Calculated properties

Fe$_{4}$MnNb [P$\bar{6}$m2, no. 187] by PET-OMat-S (machine-learned potential) -> unit cell volume 148.8 Å³, number of formula units Z 2
TiTaC$_{2}$ [P4/mmm, no. 123] by DFT-PBEsol -> unit cell volume 41.93 Å³, number of formula units Z 1
RuOsO2Br4 [C2/m] by optB86b-vdW -> unit cell volume 332.3 Å³, number of atoms in the cell 16, volume per atom 20.77 Å³
Si$_{2}$SnGe [Cc, no. 9] by DFT (r2SCAN) -> unit cell volume (16 atoms) 383.5 Å³
BiCuInSe4 [R-3m] by r2SCAN+rVV10 -> unit cell volume (hexagonal axes, Z = 12) 2092 Å³, volume per atom 24.91 Å³
HgBeS2 [I-42d] by r2SCAN+rVV10 -> unit cell volume 303.5 Å³, number of atoms in the cell 16
Ba2NF [R-3m] by DFT (r2SCAN) -> unit cell volume (hexagonal axes) 275.3 Å³, number of formula units Z 3, volume per atom 22.94 Å³
Pd$_{3}$ZnIr$_{4}$La$_{4}$ [P2/m, no. 10] by DFT (r2SCAN) -> unit cell volume (12 atoms) 231.4 Å³
TaNbP4 [Cm] by PET-OMat-S (machine-learned potential) -> unit cell volume 194.5 Å³, number of atoms in the cell 12
MoWN$_{2}$I$_{2}$ [P$\bar{6}$m2, no. 187] by vdW-DF-cx -> unit cell volume 97.10 Å³, number of atoms in the cell 6
Zn8SO7 [P3m1] by DFT (r2SCAN) -> unit cell volume (Z = 1) 201.7 Å³
AuAsS [Pca2$_{1}$, no. 29] by HSE06+D3 -> unit cell volume 263.0 Å³, number of atoms in the cell 12
Al$_{4}$MgY [F$\bar{4}$3m, no. 216] by DFT-PBEsol -> unit cell volume (Z = 4) 463.2 Å³
InRh$_{5}$Ba$_{3}$ [P$\bar{3}$m1, no. 164] by DFT (r2SCAN) -> unit cell volume (18 atoms) 383.2 Å³, volume per atom 21.29 Å³
InZn$_{2}$Mg$_{2}$NS$_{4}$ [P3m1, no. 156] by DFT (r2SCAN) -> unit cell volume (80 atoms) 1442 Å³, volume per atom 18.03 Å³
NiAgCu2 [P4/mmm] by DFT (r2SCAN) -> unit cell volume 50.38 Å³, number of atoms in the cell 4, volume per atom 12.60 Å³